Simulation summary

SrMgPt2In (space group I-4m2) was studied in r²SCAN, where its abs(C_Q) for Mg equals 1.61 MHz, its Mg NQR frequency ν_NQR (highest line) equals 0.482 MHz, its indium electric field gradient (V_zz) equals 1.75 ×10²¹ V/m², its η_Q(In) equals 0.00, its abs(C_Q) for In equals 32.7 MHz and its In NQR frequency ν_NQR (highest line) equals 5.44 MHz.